{"formula": "rock-salt hafnium mononitride", "case": "ε_[110] = +1.6%, uniaxial", "xc": "DFT (r2SCAN)", "min. optical phonon freq. at Γ (imag. as negative) [cm⁻¹]": 477.8}